Calculated properties

When orthorhombic Ba₂ZnHfTe₅ [Cmc2₁] is calculated with r2SCAN+rVV10, the mean Bader basin volume V_Bader of Ba is 28.1 Å³, the mean Bader basin volume V_Bader of Zn is 16.9 Å³, the mean Bader basin volume V_Bader of Hf is 15.6 Å³ and the mean Bader basin volume V_Bader of Te is 43.1 Å³.
We ran r2SCAN meta-GGA on La3AsO3 [R-3] and found that its mean Bader basin volume V_Bader of La is 22.2 Å³, its mean Bader basin volume V_Bader of As is 39.2 Å³ and its mean Bader basin volume V_Bader of O is 16.4 Å³.
When tetragonal Y₅Pd₂In [I4/mcm] is calculated with r2SCAN meta-GGA, the mean Bader basin volume V_Bader of Y is 19.5 Å³, the mean Bader basin volume V_Bader of Pd is 32.5 Å³ and the mean Bader basin volume V_Bader of In is 45.3 Å³.
We ran r2SCAN+rVV10 on orthorhombic Rb₂LiVTe₄ [Fddd] and found that its mean Bader basin volume V_Bader of Rb is 30.1 Å³, its mean Bader basin volume V_Bader of Li is 3.9 Å³, its mean Bader basin volume V_Bader of V is 12.7 Å³ and its mean Bader basin volume V_Bader of Te is 52.8 Å³.